Simulation summary

formula	space group	functional	remark	result
Ba2GaSbO6	No. 225	DFT (r2SCAN)	-	unit cell volume 524.2 Å³; number of atoms in the cell 40
LaVGeN	No. 129	DFT (r2SCAN)	-	unit cell volume 135.1 Å³; number of formula units Z 2
MgCdAg2	P4/mmm	DFT (PBE)	-	unit cell volume (4 atoms) 75.83 Å³
Cu2InAlO4	C2/m	SevenNet-0 (machine-learned potential)	-	unit cell volume 196.2 Å³; number of formula units Z 2
CaZnSi	No. 194	hybrid DFT (HSE06)	-	unit cell volume 128.3 Å³; number of formula units Z 2
HfZrAg	No. 129	MACE-MPA-0 (machine-learned potential)	doubtful: it relaxed to a cell whose proportions differ from the given one's by over 8%	unit cell volume (Z = 2) 126.1 Å³
NiAs-type TiTe	-	optB88-vdW	-	unit cell volume (Z = 2) 86.18 Å³; volume per atom 21.54 Å³
K2AgF6	C2/m	hybrid DFT (HSE06)	-	unit cell volume 282.6 Å³; number of formula units Z 2
LuCuSe2	No. 10	DFT (r2SCAN)	-	unit cell volume (8 atoms) 178.2 Å³; volume per atom 22.28 Å³
rock salt NpTe	-	OFR2	-	unit cell volume 234.3 Å³; number of atoms in the cell 8
Cs3PCl6	No. 14	r2SCAN+rVV10	-	unit cell volume (20 atoms) 682.2 Å³
AgZnInSe3	No. 1	hybrid DFT (HSE06)	-	unit cell volume 158.8 Å³; number of atoms in the cell 6